According to r2SCAN+D4, PrTeSe2 (space group Cmcm) has a unit cell volume (16 atoms) of 436.6 Å³ and a volume per atom of 27.29 Å³.
At the DFT-r2SCAN level, osmium digermanide (space group C2/m) shows a cell volume (Z = 4) of 189.4 Å³ and a volume per atom of 15.78 Å³.
According to DFT-PBE, fcc calcium has a unit cell volume of 160.1 Å³ and a number of atoms in the cell of 4.
At the mBEEF level, SrPtAs (space group Fdd2) shows a cell volume V of 553.3 Å³ and a number of atoms in the cell of 24.
According to DFT-r2SCAN, Cr$_5$TeI$_8$ (space group C2/m) has a unit cell volume of 964.9 Å³ and a number of atoms in the cell of 28.
At the r2SCAN+rVV10 level, Cs2CaMgCl6 (space group Fm-3m) shows a unit cell volume of 1121 Å³ and a number of atoms in the cell of 40.
At the DFT-r2SCAN level, Nb$_2$V$_3$Ga (space group Cm) shows a volume of the conventional unit cell of 363.8 Å³ and a number of formula units Z of 4.
According to DFT-PBE, Ga2PBr (space group P4/mmm) has a unit-cell volume (Z = 1) of 86.01 Å³ and a volume per atom of 21.50 Å³.
According to optB86b-vdW, La$_4$S$_3$Te$_3$ (space group R3m) has a conventional cell volume (hexagonal axes) of 991.1 Å³ and a number of formula units Z of 3.
According to PET-OMat-S (machine-learned potential), MgZnS$_2$ (space group I$\bar{4}$2d) has a conventional cell volume of 346.2 Å³ and a number of formula units Z of 4.
At the DFT-PBEsol level, CaMg$_2$BN$_3$ (space group I4/mmm) shows a unit cell volume (Z = 4) of 337.0 Å³.
At the DFT-r2SCAN level, CoNiSi$_2$ (space group R3) shows a volume of the conventional unit cell (hexagonal axes) of 517.4 Å³ and a number of formula units Z of 12.
According to DFT-r2SCAN, potassium hexafluoroarsenate (space group C2/m) has a unit-cell volume (16 atoms) of 240.1 Å³.
At the DFT-r2SCAN level, RuPd$_3$Pt$_4$ (space group I4/mmm) shows a conventional cell volume (16 atoms) of 240.2 Å³.
At the DFT-PBE level, H$_4$MgO$_2$BrCl (space group Cm) shows a cell volume of 266.1 Å³ and a number of atoms in the cell of 18.
At the DFT-PBEsol level, CASN (space group P2$_1$) shows a unit cell volume of 140.2 Å³ and a number of atoms in the cell of 12.